First-principles data

When beta-sodium ferrite is calculated with PBE+U, the unit-cell volume is 225.4 Å³ and the number of atoms in the cell is 16.

We ran DFT-PBE on TiIrO₄ in Cmmm and found that its unit-cell volume (Z = 2) is 130.9 Å³.

We ran PET-OMAD-S (machine-learned potential) on Ti₄Ag₄Cu₄AlGa₃ in P4̄3m and found that its unit-cell volume is 234.7 Å³ and its number of atoms in the cell is 16.

When LaPd4Al3 in C2/m is calculated with DFT-PBEsol (remark: doubtful: it relaxed to a cell whose proportions differ from the given one's by over 8%), the unit-cell volume (Z = 2) is 276.9 Å³.

We ran DFT (r2SCAN) on AlMo₂N₅ in P1̄ and found that its unit-cell volume is 600.5 Å³ and its number of formula units Z is 6.

We ran DFT (r2SCAN) on chromium(III) sulfide (Cr₂S₃) in R3̄ and found that its unit-cell volume (hexagonal axes, 30 atoms) is 516.6 Å³ and its volume per atom is 17.22 Å³.

We ran DFT-PBEsol on Hf₂GaC in P6₃/mmc and found that its unit-cell volume (Z = 2) is 127.3 Å³.

When α-sodium disulfide is calculated with DFT (LDA), the unit-cell volume (12 atoms) is 252.9 Å³.

We ran r2SCAN+rVV10 on Ti₂O₃(SO₄) in C2/c and found that its unit-cell volume (Z = 4) is 436.0 Å³ and its volume per atom is 10.90 Å³.

We ran DFT (r2SCAN) on HfS in P63mc and found that its unit-cell volume (4 atoms) is 83.18 Å³ and its volume per atom is 20.80 Å³.

When Ir₂NiCuAl₂ in P4mm is calculated with PET-OMat-S (machine-learned potential), the unit-cell volume is 155.9 Å³ and the number of atoms in the cell is 12.

We ran DFT (LDA) on CuSnCl₃ in Pm and found that its unit-cell volume (Z = 1) is 122.9 Å³ and its volume per atom is 24.57 Å³.

When Ba₃Ta₂CrO₉ in C2/m is calculated with PBE+U, the unit-cell volume is 429.9 Å³, the number of atoms in the cell is 30 and the volume per atom is 14.33 Å³.

We ran DFT (r2SCAN) on dicobalt nitride (Co₂N) in Cmmm and found that its unit-cell volume (Z = 4) is 112.2 Å³.

When CaPd6Bi in Amm2 is calculated with DFT-PBEsol, the unit-cell volume (Z = 6) is 798.2 Å³.

We ran DFT-PBEsol on LiRh2Ge in Immm and found that its unit-cell volume (8 atoms) is 99.37 Å³.